{"formula": "WMo5", "sg": "C2/m, No. 12", "xc": "GGA-PBEsol", "volume of the unit cell [Å³]": 184.9, "number of atoms in the cell": 12}
{"formula": "SrNiSeO6", "sg": "P312, No. 149", "xc": "r²SCAN", "volume of the unit cell [Å³]": 110.3, "number of atoms in the cell": 9}
{"formula": "PbMgGe2O6", "sg": "C2/m", "xc": "r2SCAN+rVV10", "volume of the unit cell (20 atoms) [Å³]": 260.4}
{"formula": "Sn2SeS", "sg": "R3m", "xc": "HSE06", "volume of the unit cell (hexagonal axes) [Å³]": 319.0, "number of atoms in the cell": 12}
{"formula": "CaRu2P2", "sg": "I4/mmm, No. 139", "xc": "GGA-PBEsol", "volume of the unit cell [Å³]": 156.6, "number of atoms in the cell": 10}
{"formula": "KAgF2", "sg": "P63/mmc, No. 194", "xc": "r2SCAN+D3(BJ)", "volume of the unit cell (Z = 2) [Å³]": 128.8}
{"formula": "LaIrGe3", "sg": "I4mm", "xc": "r²SCAN", "volume of the unit cell [Å³]": 199.9, "number of atoms in the cell": 10}
{"formula": "TaCuGa2", "sg": "P4/mmm, No. 123", "xc": "LDA", "volume of the unit cell [Å³]": 56.14, "number of formula units Z": 1}
{"formula": "Rb2Ag2GeSe4", "sg": "Fddd, No. 70", "xc": "r2SCAN+rVV10", "volume of the unit cell [Å³]": 2063, "number of atoms in the cell": 72}
{"formula": "samarium chromate(V) (SmCrO4)", "sg": "I41/amd, No. 141", "xc": "GGA-PBEsol", "volume of the unit cell (24 atoms) [Å³]": 333.2}
{"formula": "HfMoCN", "sg": "R3m, No. 160", "xc": "MACE-MPA-0 (machine-learned potential)", "volume of the unit cell (hexagonal axes, 12 atoms) [Å³]": 132.3, "volume per atom [Å³]": 11.03}
{"formula": "Ca2PdSi", "sg": "Amm2", "xc": "r²SCAN", "volume of the unit cell (8 atoms) [Å³]": 198.2}
{"formula": "ScGaZnO4", "sg": "R3m, No. 160", "xc": "MACE-MPA-0 (machine-learned potential)", "volume of the unit cell (hexagonal axes, Z = 3) [Å³]": 245.9}
{"formula": "Al3Sc2In2N7", "sg": "I4/mmm, No. 139", "xc": "PET-OMAD-S (machine-learned potential)", "volume of the unit cell (28 atoms) [Å³]": 294.6}
{"formula": "distrontium silicate (Sr2SiO4)", "sg": "I4/mmm, No. 139", "xc": "PET-OMat-S (machine-learned potential)", "volume of the unit cell [Å³]": 172.7, "number of atoms in the cell": 14}
{"formula": "B4N3P", "sg": "P-6m2", "xc": "r2SCAN+D3(BJ)", "volume of the unit cell [Å³]": 85.42, "number of formula units Z": 1, "volume per atom [Å³]": 10.68}
{"formula": "Cu2GeS2Te", "sg": "Cm, No. 8", "xc": "LDA", "volume of the unit cell [Å³]": 239.0, "number of formula units Z": 2, "volume per atom [Å³]": 19.91}
{"formula": "Sr5EuYAl(BO3)6", "sg": "P1, No. 1", "xc": "r²SCAN", "volume of the unit cell [Å³]": 387.5, "number of formula units Z": 1}
{"formula": "ordered AlAs0.25P0.75", "sg": "P-43m, No. 215", "xc": "GGA-PBEsol", "volume of the unit cell (8 atoms) [Å³]": 168.4}
{"formula": "CdGa5P4", "sg": "R3m, No. 160", "xc": "GFN1-xTB (tight binding)", "volume of the unit cell (hexagonal axes) [Å³]": 770.4, "number of formula units Z": 3}
{"formula": "Ti6PtSb", "sg": "Pm-3, No. 200", "xc": "r²SCAN", "volume of the unit cell [Å³]": 133.4, "number of atoms in the cell": 8}
{"formula": "AlMo4", "sg": "I4/m, No. 87", "xc": "PET-MAD-S 1.6 (machine-learned potential)", "volume of the unit cell [Å³]": 154.9, "number of formula units Z": 2, "volume per atom [Å³]": 15.49}
{"formula": "La3Si2", "sg": "P4/mbm, No. 127", "xc": "optB88-vdW", "volume of the unit cell (10 atoms) [Å³]": 278.6}
{"formula": "stishovite (silicon(IV) oxide)", "sg": "P42/mnm, No. 136", "xc": "LDA", "volume of the unit cell [Å³]": 46.01, "number of formula units Z": 2}